When orthorhombic Ag2O3(110) with a tetragonal TlSe(100) overlayer is calculated with r2SCAN+rVV10 with HSE06 band edges, the valence offset (film less substrate) is 1.60 eV and the conduction offset (film less substrate) is 0.42 eV.
When cubic Na2Te(110) with a tetragonal HfSiO4(110) overlayer is calculated with r2SCAN+rVV10 with HSE06 band edges, the valence offset (film less substrate) is -3.16 eV and the conduction offset (film less substrate) is 1.41 eV.
When Immm Na2PtO2(011) on P4/mmm Ca3BN3(110) is calculated with r2SCAN+rVV10 with HSE06 band edges, the valence offset (film less substrate) is -1.79 eV and the conduction offset (film less substrate) is 0.11 eV.
We ran r2SCAN+rVV10 with HSE06 band edges on Fm-3m NaBr(110) on R-3m Sr2NI(10-14), fit 2 and found that its valence offset (film less substrate) is -2.57 eV and its conduction offset (film less substrate) is -0.0288 eV.
We ran r2SCAN+rVV10 on cubic AlSb(100) with a tetragonal CdSnAs2(100) overlayer, coincidence cell 2 (remark: not checked against measurements) and found that its valence offset (film less substrate) is -0.12 eV and its conduction offset (film less substrate) is -1.38 eV.
We ran r2SCAN+rVV10 with HSE06 band edges on cubic Cu2O(111) with a rhombohedral B6As(0001) overlayer and found that its valence offset (film less substrate) is -0.221 eV and its conduction offset (film less substrate) is 1.22 eV.
When trigonal CaMg2Bi2(0001) with a trigonal ZrS2(0001) overlayer is calculated with r2SCAN+rVV10 with HSE06 band edges, the valence offset (film less substrate) is -1.73 eV and the conduction offset (film less substrate) is -0.630 eV.
We ran r2SCAN+rVV10 with HSE06 band edges on tetragonal MgF2(100) with a rhombohedral AlF3(01-12) overlayer and found that its valence offset (film less substrate) is 0.00 eV and its conduction offset (film less substrate) is 1.11 eV.
When cubic La2Zr2O7(110) with a cubic MgSe2(110) overlayer is calculated with r2SCAN+rVV10 with HSE06 band edges, the valence offset (film less substrate) is 1.72 eV and the conduction offset (film less substrate) is -1.16 eV.
We ran r2SCAN+rVV10 with HSE06 band edges on tetragonal CdSiAs2(110) with a cubic BeTe(110) overlayer, coincidence cell 3 (remark: this method missed its lab check) and found that its valence offset (film less substrate) is -0.19 eV and its conduction offset (film less substrate) is 0.74 eV.
We ran r2SCAN+rVV10 with HSE06 band edges on monoclinic InTaO4(110) with a cubic MgS(100) overlayer and found that its valence offset (film less substrate) is 2.03 eV and its conduction offset (film less substrate) is 0.50 eV.
When hexagonal GaN(10-10) with an orthorhombic DyCl3(001) overlayer is calculated with r2SCAN+rVV10 with HSE06 band edges (remark: 4f levels left out), the valence offset (film less substrate) is -0.35 eV and the conduction offset (film less substrate) is 1.23 eV.
We ran r2SCAN+rVV10 with HSE06 band edges on rhombohedral InSe(0001) with an orthorhombic Ag2SeO4(001) overlayer and found that its valence offset (film less substrate) is -0.65 eV and its conduction offset (film less substrate) is 0.26 eV.
We ran r2SCAN+rVV10 with HSE06 band edges on R-3m CuGaO2(11-20) on Pnma CaH2(001) and found that its valence offset (film less substrate) is 0.955 eV and its conduction offset (film less substrate) is -0.734 eV.
When I4/mmm CaO2(001) on P4/nmm Ba2OTe(001) is calculated with r2SCAN+rVV10 with HSE06 band edges, the valence offset (film less substrate) is -2.14 eV and the conduction offset (film less substrate) is 0.555 eV.
We ran r2SCAN+rVV10 with HSE06 band edges on trigonal AlPO4(0001) with a hexagonal WS2(0001) overlayer and found that its valence offset (film less substrate) is 3.00 eV and its conduction offset (film less substrate) is -3.34 eV.